{"formula": "ordered Sr0.375Ca0.625Te", "sg": "R-3m, No. 166", "case": "at a temperature of 600 K", "xc": "r2SCAN+rVV10", "lattice thermal conductivity within one 100 nm grain (a) [W/(m K)]": 2.1, "lattice thermal conductivity within one 100 nm grain (b) [W/(m K)]": 2.1, "lattice thermal conductivity within one 100 nm grain (c) [W/(m K)]": 2.2}
{"formula": "NASICON-type RbTi2(PO4)3", "case": "at a temperature of 600 K", "xc": "r2SCAN meta-GGA", "lattice thermal conductivity within one 100 nm grain (a) [W/(m K)]": 1.5, "lattice thermal conductivity within one 100 nm grain (b) [W/(m K)]": 1.5, "lattice thermal conductivity within one 100 nm grain (c) [W/(m K)]": 1.7}
{"formula": "ordered Hg0.5Cd0.5Se", "sg": "P-4m2, No. 115", "case": "at a temperature of 300 K", "xc": "r2SCAN+rVV10", "lattice thermal conductivity within one 100 nm grain (a) [W/(m K)]": 0.71, "lattice thermal conductivity within one 100 nm grain (b) [W/(m K)]": 0.71, "lattice thermal conductivity within one 100 nm grain (c) [W/(m K)]": 0.49}
{"formula": "stannite Cu2ZnSiSe4", "case": "at a temperature of 600 K", "xc": "r2SCAN meta-GGA", "lattice thermal conductivity within one 100 nm grain (a) [W/(m K)]": 1.6, "lattice thermal conductivity within one 100 nm grain (b) [W/(m K)]": 1.6, "lattice thermal conductivity within one 100 nm grain (c) [W/(m K)]": 1.3}
{"formula": "Ag4GeP10", "sg": "R3m, No. 160", "case": "at a temperature of 600 K", "xc": "r2SCAN meta-GGA", "remark": "metallic, and in good metals electrons carry most of the heat; the lattice part leaves out scattering by electrons, so may be too high", "lattice thermal conductivity within one 100 nm grain (a) [W/(m K)]": 0.78, "lattice thermal conductivity within one 100 nm grain (b) [W/(m K)]": 0.78, "lattice thermal conductivity within one 100 nm grain (c) [W/(m K)]": 0.71}
{"formula": "La2ReO5 (lanthanum rhenium oxide)", "sg": "I4/m, No. 87", "case": "at a temperature of 600 K", "xc": "r2SCAN meta-GGA", "lattice thermal conductivity within one 100 nm grain (a) [W/(m K)]": 2.3, "lattice thermal conductivity within one 100 nm grain (b) [W/(m K)]": 2.3, "lattice thermal conductivity within one 100 nm grain (c) [W/(m K)]": 2.5}
{"formula": "Rb2GeSi3O9", "sg": "P6_3/m, No. 176", "case": "at a temperature of 600 K", "xc": "r2SCAN meta-GGA", "lattice thermal conductivity within one 100 nm grain (a) [W/(m K)]": 1.8, "lattice thermal conductivity within one 100 nm grain (b) [W/(m K)]": 1.8, "lattice thermal conductivity within one 100 nm grain (c) [W/(m K)]": 2.9}
{"formula": "Gd2W2O9 (gadolinium tungsten oxide)", "sg": "P-1, No. 2", "case": "at a temperature of 300 K", "xc": "r2SCAN meta-GGA", "lattice thermal conductivity within one 100 nm grain (a) [W/(m K)]": 2.1, "lattice thermal conductivity within one 100 nm grain (b) [W/(m K)]": 1.9, "lattice thermal conductivity within one 100 nm grain (c) [W/(m K)]": 1.8}
{"formula": "BiGaRuO6 (bismuth gallium ruthenium oxide)", "sg": "P4_2nm, No. 102", "case": "at a temperature of 300 K", "xc": "r2SCAN meta-GGA", "lattice thermal conductivity within one 100 nm grain (a) [W/(m K)]": 6.2, "lattice thermal conductivity within one 100 nm grain (b) [W/(m K)]": 6.2, "lattice thermal conductivity within one 100 nm grain (c) [W/(m K)]": 6.4}
{"formula": "FeGe(BO3)2", "sg": "P-1, No. 2", "case": "at a temperature of 300 K", "xc": "r2SCAN+U", "lattice thermal conductivity within one 100 nm grain (a) [W/(m K)]": 12, "lattice thermal conductivity within one 100 nm grain (b) [W/(m K)]": 12, "lattice thermal conductivity within one 100 nm grain (c) [W/(m K)]": 7.6}
{"formula": "Bi2FeAlO6", "sg": "R3", "case": "at 300 K", "xc": "r2SCAN+U", "lattice thermal conductivity within one 100 nm grain (a) [W/(m K)]": 2.4, "lattice thermal conductivity within one 100 nm grain (b) [W/(m K)]": 2.4, "lattice thermal conductivity within one 100 nm grain (c) [W/(m K)]": 2.1}
{"formula": "intermetallic Nb2Ru3Sn2", "sg": "R3m, No. 160", "case": "at a temperature of 600 K", "xc": "r2SCAN meta-GGA", "lattice thermal conductivity within one 100 nm grain (a) [W/(m K)]": 3.9, "lattice thermal conductivity within one 100 nm grain (b) [W/(m K)]": 3.9, "lattice thermal conductivity within one 100 nm grain (c) [W/(m K)]": 3.5}
{"formula": "ZnInAlS4 (zinc indium aluminum sulfide)", "sg": "I-4, No. 82", "case": "at a temperature of 600 K", "xc": "r2SCAN meta-GGA", "lattice thermal conductivity within one 100 nm grain (a) [W/(m K)]": 2.4, "lattice thermal conductivity within one 100 nm grain (b) [W/(m K)]": 2.4, "lattice thermal conductivity within one 100 nm grain (c) [W/(m K)]": 2.8}
{"formula": "MgHg2Te3", "sg": "Cc", "case": "at 300 K", "xc": "r2SCAN+rVV10", "lattice thermal conductivity within one 100 nm grain (a) [W/(m K)]": 0.33, "lattice thermal conductivity within one 100 nm grain (b) [W/(m K)]": 0.31, "lattice thermal conductivity within one 100 nm grain (c) [W/(m K)]": 0.38}
{"formula": "CdS (cadmium sulfide)", "sg": "P6_3mc, No. 186", "case": "at a temperature of 300 K", "xc": "r2SCAN+rVV10", "lattice thermal conductivity within one 100 nm grain (a) [W/(m K)]": 4.8, "lattice thermal conductivity within one 100 nm grain (b) [W/(m K)]": 4.8, "lattice thermal conductivity within one 100 nm grain (c) [W/(m K)]": 3.6}
{"formula": "Li4SeO5", "sg": "C2/c, No. 15", "case": "at a temperature of 300 K", "xc": "r2SCAN meta-GGA", "lattice thermal conductivity within one 100 nm grain (a) [W/(m K)]": 7.5, "lattice thermal conductivity within one 100 nm grain (b) [W/(m K)]": 4.1, "lattice thermal conductivity within one 100 nm grain (c) [W/(m K)]": 5.0}
{"formula": "monoclinic SiP2O7", "sg": "P2_1/c, No. 14", "case": "at a temperature of 600 K", "xc": "r2SCAN meta-GGA", "lattice thermal conductivity within one 100 nm grain (a) [W/(m K)]": 4.5, "lattice thermal conductivity within one 100 nm grain (b) [W/(m K)]": 3.4, "lattice thermal conductivity within one 100 nm grain (c) [W/(m K)]": 3.7}
{"formula": "BiAlS3", "sg": "P21/c", "case": "at 600 K", "xc": "r2SCAN+rVV10", "lattice thermal conductivity within one 100 nm grain (a) [W/(m K)]": 0.78, "lattice thermal conductivity within one 100 nm grain (b) [W/(m K)]": 1.1, "lattice thermal conductivity within one 100 nm grain (c) [W/(m K)]": 0.57}
{"formula": "Y3C4", "sg": "P4/mnc", "case": "at 300 K", "xc": "r2SCAN meta-GGA", "remark": "metallic, and in good metals electrons carry most of the heat; the lattice part leaves out scattering by electrons, so may be too high", "lattice thermal conductivity within one 100 nm grain (a) [W/(m K)]": 2.8, "lattice thermal conductivity within one 100 nm grain (b) [W/(m K)]": 2.8, "lattice thermal conductivity within one 100 nm grain (c) [W/(m K)]": 1.8}
{"formula": "GaS (gallium sulfide)", "sg": "P-6m2, No. 187", "case": "at a temperature of 600 K", "xc": "r2SCAN+rVV10", "lattice thermal conductivity within one 100 nm grain (a) [W/(m K)]": 11, "lattice thermal conductivity within one 100 nm grain (b) [W/(m K)]": 11, "lattice thermal conductivity within one 100 nm grain (c) [W/(m K)]": 0.64}
{"formula": "Sr2GeAsN", "sg": "P2_1/m, No. 11", "case": "at a temperature of 600 K", "xc": "r2SCAN meta-GGA", "lattice thermal conductivity within one 100 nm grain (a) [W/(m K)]": 1.0, "lattice thermal conductivity within one 100 nm grain (b) [W/(m K)]": 1.4, "lattice thermal conductivity within one 100 nm grain (c) [W/(m K)]": 0.94}
{"formula": "BaSr3Sb2O", "sg": "I4mm", "case": "at 600 K", "xc": "r2SCAN+rVV10", "lattice thermal conductivity within one 100 nm grain (a) [W/(m K)]": 1.3, "lattice thermal conductivity within one 100 nm grain (b) [W/(m K)]": 1.3, "lattice thermal conductivity within one 100 nm grain (c) [W/(m K)]": 0.54}
{"formula": "CuMn2GeS4", "sg": "I-42m, No. 121", "case": "at a temperature of 300 K", "xc": "r2SCAN meta-GGA", "lattice thermal conductivity within one 100 nm grain (a) [W/(m K)]": 1.9, "lattice thermal conductivity within one 100 nm grain (b) [W/(m K)]": 1.9, "lattice thermal conductivity within one 100 nm grain (c) [W/(m K)]": 1.7}
{"formula": "TbBi2O4I", "sg": "P4/mmm, No. 123", "case": "at a temperature of 300 K", "xc": "r2SCAN meta-GGA", "lattice thermal conductivity within one 100 nm grain (a) [W/(m K)]": 6.0, "lattice thermal conductivity within one 100 nm grain (b) [W/(m K)]": 6.0, "lattice thermal conductivity within one 100 nm grain (c) [W/(m K)]": 0.80}